DFT results

At the r2SCAN shifted to the HSE06 gap level, Ca4Mg3H14 in #189 shows a refractive index at long wavelengths of 1.95, an electronic permittivity of 3.78, a refractive index at 589 nm of 2.01, a birefringence at long wavelengths of 0.054, a birefringence at 589 nm of 0.064 and a Abbe number of 20. According to r2SCAN+U, KCr2O4 in #10 has a resistivity times mean free path along worst axis of 731 ×10⁻¹⁶ Ω m² and a spin polarisation of current of 100 %. At the optB86b-vdW level, CuAsTe3 in #36 shows a calculated band gap of 0.00 eV. According to hybrid DFT (HSE06), InSiO3 in #162 (uniaxial strain ε = -2% along [1-100]) has a calculated band gap of 3.41 eV. At the DFT (r2SCAN) level, Th3Ge2 in #127 shows a mean phonon frequency (Th) of 85 cm-1 and a mean phonon frequency (Ge) of 149 cm-1. According to N12, MgAl2GeN4 in #121 (remark: doubtful) has a hole mass (harmonic mean over directions) of 0.757 m_e. According to HSE06+SOC, Sn4GeTe4Se in #160 has a undoped Seebeck coefficient with scattering by density of states (900 K) of 43 μV/K. According to r2SCAN+rVV10 with HSE06 band edges, V_C in C12H12CdCl2N2O2 in #2 (Wyckoff 2i, x = 0.41, y = 0.83, z = 0.52, at equilibrium with the decomposition phases) has a formation energy with Fermi level in mid gap of 0.90 eV. According to r2SCAN+rVV10, Rb6BiSb in #187 has a volume of 49.1 Å³ per atom. At the DFT-PBEsol level, NaLiS in #129 (remark: without LO-TO splitting) shows a highest zone-center phonon of 445 cm⁻¹. At the DFT (r2SCAN) level, CaYPt2 in #31 shows a bulk modulus of 86 GPa. According to r2SCAN+rVV10, NaLiMnTe2 in #156 has a magnetic moment of 0.00 μB per atom.